Simulation summary

P<sub>4</sub>Sc<sub>2</sub>Ti<sub>3</sub>Zr<sub>3</sub> in Pmm2, SL with (m, n) = (1, 1) | PET-OMAD-S (machine-learned potential) | formation energy -1.1 eV per atom
amorphous Sn72In19Zn9 oxide | r2SCAN+rVV10 (remark: a learned potential made the glass) | density 6.572 g/cm³ | Young's modulus 129.695 GPa | mean coordination of the cations 5.703 | mean bond length 2.077 Å | formation energy -1.751 eV/atom
cubic AlAs(110) deposited on tetragonal SrWO<sub>4</sub>(001) | r2SCAN+rVV10 with HSE06 band edges | valence offset (film less substrate) 3.58 eV | conduction offset (film less substrate) -0.390 eV
Ge<sub>2</sub>MgO<sub>5</sub> in P-1, F<sub>O</sub>, 2i site at (0.12, 0.95, 0.25), under the growth conditions most favorable for the defect | r2SCAN with HSE06 band edges (remark: further charges may be stable) | formation energy with Fermi level in mid gap 0.00 eV
HgBeTe2 in Pmc21 | r2SCAN+rVV10 | rms displacement along one axis at 0 K (Hg) 0.043 Å | rms displacement along one axis at 0 K (Be) 0.074 Å | rms displacement along one axis at 0 K (Te) 0.040 Å
Mg3ZrAu2 in Pmc21 | DFT (PBEsol) | formation energy -0.5 eV per atom
Bi<sub>3</sub>CmO<sub>6</sub> in R3 | r2SCAN meta-GGA | formation energy -1.8 eV per atom
N<sub>2</sub>SSr<sub>2</sub> in C2/c | r2SCAN meta-GGA | energy above hull 40 meV/atom | cohesive energy 4.56 eV/atom | density 3.79 g/cm³
Sc2NiPt in P4/mmm | r2SCAN meta-GGA | quadrupole coupling size (Ni) 1.24 MHz | highest NQR line (Ni) 0.618 MHz
NaNpO<sub>5</sub>P in C2/c | r2SCAN+U | energy above hull 22 meV/atom | density 5.32 g/cm³
Gd5In3O in I4/mcm | r2SCAN meta-GGA | mean Bader charge (Gd) 1.38 e | mean Bader charge (In) -1.83 e | mean Bader charge (O) -1.42 e
AgCu<sub>3</sub>La<sub>4</sub> in Pmm2 | r2SCAN meta-GGA | hydrostatic bulk modulus 48.8 GPa